r2SCAN+U+rVV10 gives RbCo2CrCl8 (R-3) a distance to the convex hull of 74 meV atom⁻¹ and a theoretical density of 3.11 g/cm^3. r2SCAN+rVV10 predicts that Cs4GeSb2Cl12 (R-3m) has a distance to the convex hull of 2 meV atom⁻¹, a cohesive energy of the solid of 3.18 eV atom⁻¹, a theoretical density of 3.56 g/cm^3 and a spin-orbit-corrected formation energy per atom of -1.679 eV atom⁻¹. r2SCAN+rVV10 predicts that Sr2As (Pnnm) has a distance to the convex hull of 102 meV atom⁻¹, a cohesive energy of the solid of 3.36 eV atom⁻¹ and a theoretical density of 3.40 g/cm^3. r2SCAN predicts that SrAg2SiS4 (I222) has a distance to the convex hull of 0.0 meV atom⁻¹, a cohesive energy of the solid of 4.02 eV atom⁻¹ and a theoretical density of 4.34 g/cm^3. Measurements on SrAg2SiS4 (tetragonal, I-42m) find a density of 4.379 g/cm³ (X-ray density). r2SCAN gives CsCF5 (Amm2) a distance to the convex hull of 51 meV atom⁻¹, a cohesive energy of the solid of 4.01 eV atom⁻¹ and a theoretical density of 3.11 g/cm^3. r2SCAN gives potassium indium pyrophosphate (P2_1/c) a distance to the convex hull of 0.0 meV atom⁻¹, a cohesive energy of the solid of 5.11 eV atom⁻¹ and a theoretical density of 3.45 g/cm^3. r2SCAN gives OsP3O9 (P-1) a distance to the convex hull of 18 meV atom⁻¹, a cohesive energy of the solid of 5.28 eV atom⁻¹, a theoretical density of 3.88 g/cm^3 and a spin-orbit-corrected formation energy per atom of -1.917 eV atom⁻¹. r2SCAN gives Ba7Sn(BO3)6 (R-3) a distance to the convex hull of 0.0 meV atom⁻¹, a cohesive energy of the solid of 6.22 eV atom⁻¹, a theoretical density of 4.99 g/cm^3 and a spin-orbit-corrected formation energy per atom of -2.915 eV atom⁻¹. r2SCAN+U+rVV10 gives AlCrCl6 (C2) a distance to the convex hull of 0.0 meV atom⁻¹ and a theoretical density of 2.73 g/cm^3. r2SCAN+U predicts that NiMn3Cl8 (C222) has a distance to the convex hull of 29 meV atom⁻¹ and a theoretical density of 3.05 g/cm^3. r2SCAN gives potassium niobium oxide (P4mm) a distance to the convex hull of 0.0 meV atom⁻¹, a cohesive energy of the solid of 5.94 eV atom⁻¹ and a theoretical density of 4.60 g/cm^3. Measurements on KNbO3 (Amm2) find a density of 4630 kg/m³ (single crystal). r2SCAN+rVV10 predicts that C10H16N2S2 (C2/c) has a distance to the convex hull of 121 meV atom⁻¹, a cohesive energy of the solid of 4.45 eV atom⁻¹ and a theoretical density of 1.44 g/cm^3. r2SCAN+U predicts that FeGaF5 (C2/m) has a distance to the convex hull of 27 meV atom⁻¹ and a theoretical density of 4.18 g/cm^3. r2SCAN predicts that NaGaSn2F8 (P-1) has a distance to the convex hull of 48 meV atom⁻¹, a cohesive energy of the solid of 4.10 eV atom⁻¹, a theoretical density of 4.37 g/cm^3 and a spin-orbit-corrected formation energy per atom of -2.640 eV atom⁻¹. r2SCAN+rVV10 predicts that C16H16ClNO2 (P-1) has a distance to the convex hull of 226 meV atom⁻¹, a cohesive energy of the solid of 4.93 eV atom⁻¹ and a theoretical density of 1.45 g/cm^3. r2SCAN+rVV10 gives CsLaZn2Cl8 (R-3) a distance to the convex hull of 56 meV atom⁻¹, a cohesive energy of the solid of 3.61 eV atom⁻¹ and a theoretical density of 3.38 g/cm^3. r2SCAN gives Cs2ThPu3O12 (C2/m) a distance to the convex hull of 60 meV atom⁻¹, a cohesive energy of the solid of 5.69 eV atom⁻¹, a theoretical density of 7.26 g/cm^3 and a spin-orbit-corrected formation energy per atom of -2.924 eV atom⁻¹. r2SCAN+rVV10 gives N2TeSe2 (C2/m) a distance to the convex hull of 33 meV atom⁻¹, a cohesive energy of the solid of 3.49 eV atom⁻¹, a theoretical density of 4.03 g/cm^3 and a spin-orbit-corrected formation energy per atom of 0.013 eV atom⁻¹. r2SCAN gives CaAl2O(BO3)2 (R-3c) a distance to the convex hull of 20 meV atom⁻¹, a cohesive energy of the solid of 6.53 eV atom⁻¹ and a theoretical density of 2.41 g/cm^3. r2SCAN+rVV10 predicts that beta-CsBiS2 has a distance to the convex hull of 30 meV atom⁻¹, a cohesive energy of the solid of 3.27 eV atom⁻¹, a theoretical density of 5.07 g/cm^3 and a spin-orbit-corrected formation energy per atom of -0.839 eV atom⁻¹. r2SCAN predicts that Rb2U3HfO12 (R-3m) has a distance to the convex hull of 40 meV atom⁻¹, a cohesive energy of the solid of 6.43 eV atom⁻¹, a theoretical density of 6.26 g/cm^3 and a spin-orbit-corrected formation energy per atom of -3.230 eV atom⁻¹. r2SCAN predicts that K2Na3H5 (C2/m) has a distance to the convex hull of 19 meV atom⁻¹, a cohesive energy of the solid of 1.93 eV atom⁻¹ and a theoretical density of 1.46 g/cm^3. r2SCAN+rVV10 predicts that PdTeIBr (P-1) has a distance to the convex hull of 7 meV atom⁻¹, a cohesive energy of the solid of 2.83 eV atom⁻¹, a theoretical density of 6.32 g/cm^3 and a spin-orbit-corrected formation energy per atom of -0.344 eV atom⁻¹. r2SCAN+rVV10 gives NaTh2P3 (Immm) a distance to the convex hull of 35 meV atom⁻¹, a cohesive energy of the solid of 5.43 eV atom⁻¹, a theoretical density of 6.22 g/cm^3 and a spin-orbit-corrected formation energy per atom of -1.349 eV atom⁻¹.